First-principles data

PBEsol run on rhombohedral Sc8P3S4O (R-3m) finished: average DOS within approximately ±0.4 eV of the Fermi level = 0.389 states/eV per atom
vdW-DF-cx run on tetragonal TiRu6Al5 (I4/mmm), neutral V_Al defect (site 2 of 3), supercell of 24 atoms (remark: doubtful) finished: average DOS within approximately ±0.4 eV of the Fermi level = 0.854 states/eV per atom
r2SCAN run on orthorhombic TiCo (Pnma), neutral V_Ti defect, supercell of 32 atoms finished: average DOS within approximately ±0.4 eV of the Fermi level = 0.855 states/eV per atom
r2SCAN run on 211 MAX phase vanadium aluminum carbide, Ge_C defect, 1/8 substitution finished: average DOS within approximately ±0.4 eV of the Fermi level = 0.598 states/eV per atom
HSE06 run on tetragonal ordered LaPd2Ge1.5Si0.5 (P-4m2), In_Pd defect (site 1 of 3), 1/16 substitution finished: average DOS within approximately ±0.4 eV of the Fermi level = 0.358 states/eV per atom
LDA run on cubic perovskite BaMoO3 (Pm-3m) finished: average DOS within approximately ±0.4 eV of the Fermi level = 0.380 states/eV per atom
HSE06 run on rhombohedral ordered Cd0.25Hg0.75SbAs (R3m) finished: average DOS within approximately ±0.4 eV of the Fermi level = 0.322 states/eV per atom
HSE12s run on monoclinic Ga3AlN3As (Cm) finished: average DOS within approximately ±0.4 eV of the Fermi level = 0.039 states/eV per atom
r2SCAN run on Ga13C2 (R-3m) finished: average DOS within approximately ±0.4 eV of the Fermi level = 0.287 states/eV per atom
PBEsol run on tetragonal Ti4Ir2Co4NiPtAl4 (I-42m), -2% [001] uniaxial strain finished: average DOS within approximately ±0.4 eV of the Fermi level = 0.628 states/eV per atom, spin polarization near the Fermi level = 7.88 %, maximum site-projected spin moment = 1.012 Bohr magnetons, energy relative to the unstrained structure = 0.450 meV per atom, uniaxial stress (+ tensile, − compressive) = -2.009 GPa
HSE12s run on L12 CrPt3 (Pm-3m) finished: average DOS within approximately ±0.4 eV of the Fermi level = 0.939 states/eV per atom, spin polarization near the Fermi level = 38.40 %, maximum site-projected spin moment = 3.712 Bohr magnetons; vs lab value: ordered moment = 2.22 μB (for Cr, 300 K, ordered alloy)
rev-vdW-DF2 run on trigonal Pd2SnSe3 (P-3), neutral Pd_i defect, supercell of 36 atoms finished: average DOS within approximately ±0.4 eV of the Fermi level = 0.520 states/eV per atom